Simulation summary

Compound  Symmetry  Case  Theory  Remark  Result
Mo2S2SeTe  #8  -  r²SCAN+D3(BJ)  -  directionally averaged hole effective mass (harmonic mean) 0.889 m_0
GaVO4  P2/c  -  PBEsol  doubtful  directionally averaged hole effective mass (harmonic mean) 1.026 m_0
TiN2O6F2  #147  -  r²SCAN+D3(BJ)  doubtful  directionally averaged hole effective mass (harmonic mean) 2.295 m_0
Cs2Rb2AuBr3  #65  -  BEEF-vdW  doubtful  directionally averaged hole effective mass (harmonic mean) 3.017 m_0
NaAsSe2  #166  -  vdW-DF-cx  doubtful  directionally averaged hole effective mass (harmonic mean) 0.642 m_0
AuInS2  #84  +0.5% biaxial strain in the (001) plane  PBEsol  doubtful: it relaxed to a cell whose proportions differ from the given one's by over 8%  directionally averaged hole effective mass (harmonic mean) 0.965 m_0; ΔE vs. the undeformed cell -0.001 meV/atom; mean biaxial stress (tension positive) 0.053 GPa
ordered W0.75Mo0.25O3  #107  -2% biaxial strain in the (110) plane  r2SCAN  doubtful  directionally averaged hole effective mass (harmonic mean) 1.604 m_0
Ti3Pt3SnSi2  Imm2  -  PBEsol  -  directionally averaged hole effective mass (harmonic mean) 0.740 m_0; GH 69.77 GPa; Hill-averaged Young's modulus 183.8 GPa; polycrystalline Poisson's ratio ν (Hill average) 0.318; longitudinal sound speed in the polycrystalline material 5.237 km/s
KLaTi2O6  #12  -  SCAN  doubtful  directionally averaged hole effective mass (harmonic mean) 1.442 m_0
Li3NbS2Se2  #35  +1.6% biaxial strain in the (100) plane  r2SCAN  doubtful  directionally averaged hole effective mass (harmonic mean) 1.899 m_0
Sr4BiBr5  #12  -  GLLB-SC  -  directionally averaged hole effective mass (harmonic mean) 0.622 m_0
CdZn3SeTe3  #160  -  N12  -  directionally averaged hole effective mass (harmonic mean) 0.194 m_0; GH 21.88 GPa; Hill-averaged Young's modulus 56.96 GPa; elastic stiffness c11 81.16 GPa; elastic stiffness c12 32.23 GPa; elastic stiffness c13 29.19 GPa
Pb3Sn2Se2Te3  R3m  -  BLYP  doubtful  directionally averaged hole effective mass (harmonic mean) 0.107 m_0
ZnAl4As4Se  R3m  -  vdW-DF  -  directionally averaged hole effective mass (harmonic mean) 0.323 m_0
InAl5SbAs5  #156  -  PBEsol  -  directionally averaged hole effective mass (harmonic mean) 0.242 m_0
Zn3InAlSe6  #146  -1.5% biaxial strain in the (0001) plane  LDA  -  directionally averaged hole effective mass (harmonic mean) 0.660 m_0
Ag2CdSiS2Se2  #5  -1.6% biaxial strain in the (001) plane  PBEsol  doubtful  directionally averaged hole effective mass (harmonic mean) 0.981 m_0
La2SiO5  #15  +3% biaxial strain in the (001) plane  PBEsol  doubtful  directionally averaged hole effective mass (harmonic mean) 2.418 m_0
Ga3AlTeSe3  #156  at 1 GPa  rev-vdW-DF2  -  directionally averaged hole effective mass (harmonic mean) 0.154 m_0
Ge2InGaBi2Se2  #156  1 + 1 superlattice  TM  -  directionally averaged hole effective mass (harmonic mean) 0.300 m_0
As2OSeS  P1  -  r²SCAN+D3(BJ)  doubtful  directionally averaged hole effective mass (harmonic mean) 0.442 m_0
Ge8Cd2SeS5Te4  #8  -  PBEsol  -  directionally averaged hole effective mass (harmonic mean) 0.647 m_0
C8H21NO4Te  #2  -  LDA  doubtful  directionally averaged hole effective mass (harmonic mean) 3.348 m_0
Sr2Y2O2S3  #12  on the lattice of Sr2Bi2O2S3  PBEsol  doubtful  directionally averaged hole effective mass (harmonic mean) 0.620 m_0
YAlO3  Pmc21  -  N12  doubtful  directionally averaged hole effective mass (harmonic mean) 1.047 m_0
MgV2S4  #58  -  PBEsol  -  directionally averaged hole effective mass (harmonic mean) 0.969 m_0
SrSnTi2O6  #146  on the lattice of SrSnHf2O6  PBEsol  -  directionally averaged hole effective mass (harmonic mean) 2.086 m_0; GH 21.66 GPa; Hill-averaged Young's modulus 52.66 GPa; elastic stiffness c11 120.7 GPa; elastic stiffness c12 50.10 GPa
CdGaAlSTe2Se  #1  -  r2SCAN  doubtful  directionally averaged hole effective mass (harmonic mean) 0.373 m_0
Hf4SnS10  #12  -  rev-vdW-DF2  -  directionally averaged hole effective mass (harmonic mean) 0.739 m_0
LiCuBi2O2S2  #115  -  r²SCAN+D3(BJ)  -  directionally averaged hole effective mass (harmonic mean) 1.019 m_0; median energy of optical transitions 4.958 eV
Ba2Cu2Cd2S5  #12  -  r2SCAN  -  directionally averaged hole effective mass (harmonic mean) 0.727 m_0
GaPbIO6  #149  -  SCAN  -  directionally averaged hole effective mass (harmonic mean) 0.637 m_0